Simulation summary

When orthorhombic SnTi3 is calculated with r²SCAN+rVV10, the second-highest principal plasma energy divided by the highest is 0.79, the α_sol (flat surface) is 45 %, the T_vis (daylight, 10 nm thick film) is 25 %, the plasmonic FOM (−Re ε/Im ε) at 633 nm is 0.00, the optical reflectance for 633 nm light is 50 % and the reflectance contrast between polarisations at 633 nm is 4 points.